Bi$_2$Ge$_3$Te$_6$ [R$\bar{3}$m] by HSE06+SOC => intrinsic charge-carrier density (n$_i$, 300 K) 1.6e+17 cm⁻³, intrinsic charge-carrier density (n$_i$, 600 K) 5.2e+18 cm⁻³, intrinsic charge-carrier density (n$_i$, 900 K) 2.2e+19 cm⁻³
HgSnSe [P3m1] by r2SCAN+SOC (remark: The undoped crystal's own electrons and holes change the coefficient by 10 μV/K or more up to 10²⁰ per cm³ at 300 K, up to 10²¹ at 600 K and up to 10²¹ at 900 K, and the second set's often at heavier doping and lower temperature too. Those values, of which some even have their sign reversed, hang on the overlap, and on giving electrons and holes the same relaxation time. r2SCAN can close a real gap. HSE06 gives these bands no gap) => intrinsic charge-carrier density (n$_i$, 300 K) 2.5e+20 cm⁻³, intrinsic charge-carrier density (n$_i$, 600 K) 3e+20 cm⁻³, intrinsic charge-carrier density (n$_i$, 900 K) 3.7e+20 cm⁻³
Bi$_2$AsS$_2$ [C2/m] by HSE06+SOC => intrinsic charge-carrier density (n$_i$, 300 K) 7.4e+17 cm⁻³, intrinsic charge-carrier density (n$_i$, 600 K) 6.8e+18 cm⁻³, intrinsic charge-carrier density (n$_i$, 900 K) 2e+19 cm⁻³
K$_2$P$_2$S$_6$ [Immm] by r2SCAN+SOC => intrinsic charge-carrier density (n$_i$, 900 K) 2.1e+15 cm⁻³
rock-salt erbium monobismuthide by r2SCAN+SOC (remark: The undoped crystal's own electrons and holes change the coefficient by 10 μV/K or more up to 10²¹ per cm³ at 300 K, up to 10²¹ at 600 K and up to 10²¹ at 900 K, and the second set's often at heavier doping and lower temperature too. Those values, of which some even have their sign reversed, hang on the overlap, and on giving electrons and holes the same relaxation time. r2SCAN can close a real gap. In the DFT code and without spin-orbit coupling, HSE06 gives these bands no gap) => intrinsic charge-carrier density (n$_i$, 300 K) 6.4e+20 cm⁻³, intrinsic charge-carrier density (n$_i$, 600 K) 6.5e+20 cm⁻³, intrinsic charge-carrier density (n$_i$, 900 K) 6.8e+20 cm⁻³
TiS3 [P21/m] by r2SCAN+SOC (remark: The undoped crystal's own electrons and holes change the coefficient by 10 μV/K or more up to 10¹⁹ per cm³ at 600 K and up to 10¹⁹ at 900 K, and the second set's often at heavier doping and lower temperature too. Those values hang on the gap, and on giving electrons and holes the same relaxation time. r2SCAN usually makes a gap too narrow. HSE06 gives these bands a gap of 1.08 eV) => intrinsic charge-carrier density (n$_i$, 300 K) 2.9e+15 cm⁻³, intrinsic charge-carrier density (n$_i$, 600 K) 9.7e+17 cm⁻³, intrinsic charge-carrier density (n$_i$, 900 K) 9e+18 cm⁻³
Sr$_5$Sn$_3$ [I4/mcm] by HSE06+SOC => intrinsic charge-carrier density (n$_i$, 300 K) 4e+19 cm⁻³, intrinsic charge-carrier density (n$_i$, 600 K) 1.1e+20 cm⁻³, intrinsic charge-carrier density (n$_i$, 900 K) 2.1e+20 cm⁻³
Ba9Ge4O [I4/m] by r2SCAN+SOC (remark: The undoped crystal's own electrons and holes change the coefficient by 10 μV/K or more up to 10¹⁸ per cm³ at 300 K, up to 10²⁰ at 600 K and up to 10²⁰ at 900 K, and the second set's often at heavier doping and lower temperature too. Those values, of which some even have their sign reversed, hang on the gap, and on giving electrons and holes the same relaxation time. r2SCAN usually makes a gap too narrow. HSE06 gives these bands a gap of 0.39 eV) => intrinsic charge-carrier density (n$_i$, 300 K) 4.7e+16 cm⁻³, intrinsic charge-carrier density (n$_i$, 600 K) 5.1e+18 cm⁻³, intrinsic charge-carrier density (n$_i$, 900 K) 3.7e+19 cm⁻³
SnTeSe$_4$ [C2/m] by HSE06+SOC => intrinsic charge-carrier density (n$_i$, 300 K) 1.7e+15 cm⁻³, intrinsic charge-carrier density (n$_i$, 600 K) 5.8e+17 cm⁻³, intrinsic charge-carrier density (n$_i$, 900 K) 5.8e+18 cm⁻³
ZnIn$_2$SnAs$_4$ [I$\bar{4}$2m] by HSE06+SOC => intrinsic charge-carrier density (n$_i$, 300 K) 8.2e+13 cm⁻³, intrinsic charge-carrier density (n$_i$, 600 K) 3.6e+16 cm⁻³, intrinsic charge-carrier density (n$_i$, 900 K) 3.9e+17 cm⁻³
YPSe$_3$S [P$\bar{1}$] by r2SCAN+SOC => intrinsic charge-carrier density (n$_i$, 900 K) 4.5e+15 cm⁻³
Hg$_3$BeTe$_4$ [I$\bar{4}$2m] by r2SCAN+SOC (remark: The undoped crystal's own electrons and holes change the coefficient by 10 μV/K or more up to 10¹⁹ per cm³ at 600 K and up to 10¹⁹ at 900 K, and the second set's often at heavier doping and lower temperature too. Those values, of which some even have their sign reversed, hang on the gap, and on giving electrons and holes the same relaxation time. r2SCAN usually makes a gap too narrow. HSE06 gives these bands a gap of 0.60 eV) => intrinsic charge-carrier density (n$_i$, 300 K) 1.3e+16 cm⁻³, intrinsic charge-carrier density (n$_i$, 600 K) 4.3e+17 cm⁻³, intrinsic charge-carrier density (n$_i$, 900 K) 2e+18 cm⁻³